First-principles data

formula & symmetry & system & functional & D(E) averaged from about 0.4 eV below to about 0.4 eV above E$_F$ [states/eV per atom] \\
\hline
Nb$_2$V$_4$MoMn & Cmmm & - & BEEF-vdW & 1.055 \\
TaSn$_2$S$_2$Se$_4$ & P3m1 & - & DFT (r2SCAN) & 0.238 \\
Co3PtPd & R3m & no spin & AM05 & 2.318 \\
Sr$_2$RuCo$_3$Ge$_4$ & C222 & - & r2SCAN+rVV10 & 0.547 \\